Computed values

compound & symmetry & functional & result \\
\hline
Ga3Fe2 & P-3m1 & DFT (PBEsol) & unit cell volume (Z = 1) 70.58 Å³ \\
NiIrWMo & Fmmm & DFT (PBEsol) & unit cell volume (32 atoms) 442.1 Å³; volume per atom 13.81 Å³ \\
MnCr2TiO8 & Cm & SevenNet-l3i5 (machine-learned potential) & volume of the conventional unit cell 282.1 Å³; number of formula units Z 2; volume per atom 11.75 Å³ \\
Hf4Y2O5N4 & C2/m & r2SCAN+rVV10 & cell volume 373.5 Å³; number of atoms in the cell 30; volume per atom 12.45 Å³ \\
NaNi2AlO6 & C2/m & r2SCAN+rVV10 & unit cell volume (Z = 4) 397.2 Å³ \\
PdPt2Cu & P4/mmm & EAM (force field) & unit cell volume 55.47 Å³; number of formula units Z 1 \\
Nb2Zr3HfN6 & P3m1 & DFT (PBEsol) & unit cell volume 135.4 Å³; number of atoms in the cell 12; volume per atom 11.28 Å³ \\
cubic CoSe2 & - & revTPSS & cell volume (Z = 4) 193.7 Å³ \\
Ag3Ca4Ge & R-3m & r2SCAN meta-GGA & unit cell volume (hexagonal axes) 589.2 Å³; number of formula units Z 3; volume per atom 24.55 Å³ \\
Y11Ce4S22 & C2/m & r2SCAN meta-GGA & unit-cell volume 1785 Å³; number of formula units Z 2; volume per atom 24.12 Å³ \\
As2SO & P-1 & DFT-LDA & cell volume V (8 atoms) 143.9 Å³ \\
In5Ba & P6/mmm & PET-OMat-S (machine-learned potential) & unit-cell volume (Z = 1) 185.5 Å³ \\
ScLu2Li3Se6 & P-31m & r2SCAN meta-GGA & cell volume (12 atoms) 261.3 Å³ \\
BaCs3SbTe & P3m1 & r2SCAN+rVV10 & unit cell volume (Z = 1) 267.6 Å³ \\
MoZrN & P4/mmm & r2SCAN meta-GGA & unit-cell volume 120.7 Å³; number of formula units Z 3 \\
ZrHfO4 & Pc & DFT (PBEsol) & unit cell volume 133.2 Å³; number of atoms in the cell 12 \\
1T-FeI2 & - & r2SCAN+U+rVV10 & unit cell volume 97.02 Å³; number of atoms in the cell 3; volume per atom 32.34 Å³ \\
La2In3Ge & Pmm2 & DFT (PBEsol) & cell volume V (6 atoms) 159.8 Å³; volume per atom 26.63 Å³ \\
Ti2Ba3S7 & I4/mmm & HSE06 hybrid DFT & unit cell volume (Z = 2) 575.7 Å³ \\
BiSc2Y2Te3 & Cmmm & r2SCAN meta-GGA & volume of the unit cell 449.5 Å³; number of formula units Z 2 \\
CuAg3 & P4/nmm & PET-OMAD-S (machine-learned potential) & conventional cell volume (8 atoms) 122.5 Å³ \\
Sc2LaNO2 & P-3m1 & HSE06 hybrid DFT & unit-cell volume (Z = 1) 76.78 Å³ \\
rock-salt YAs & - & MACE-MPA-0 (machine-learned potential) & conventional cell volume 199.6 Å³; number of formula units Z 4; volume per atom 24.94 Å³ \\
SnPb3S4 & Pm-3m & r2SCAN+rVV10 & volume of the unit cell (Z = 1) 206.0 Å³ \\
SnMoS4 & Imma & MACE-MPA-0 (machine-learned potential) & unit cell volume (24 atoms) 531.7 Å³; volume per atom 22.15 Å³ \\
HgP2 & C2/m & rev-vdW-DF2 & cell volume (Z = 2) 134.1 Å³ \\
h-BN & - & DFT-LDA & unit cell volume 34.37 Å³; number of formula units Z 2; volume per atom 8.594 Å³ \\
GaAlN2 & Cm & SevenNet-l3i5 (machine-learned potential) & volume of the unit cell (24 atoms) 268.1 Å³ \\
RaCo2(AsO4)2 & R-3 & r2SCAN+U & unit cell volume (hexagonal axes) 531.2 Å³; number of formula units Z 3; volume per atom 13.62 Å³ \\
Ti5Cu & Cmmm & SevenNet-0 (machine-learned potential) & volume of the unit cell 195.5 Å³; number of formula units Z 2 \\
SbBPAs & R3m & MACE-MPA-0 (machine-learned potential) & conventional cell volume (hexagonal axes, 12 atoms) 245.0 Å³ \\
AlGaP2 & P-4m2 & PET-MAD-S 1.6 (machine-learned potential) & volume of the unit cell 81.57 Å³; number of atoms in the cell 4; volume per atom 20.39 Å³ \\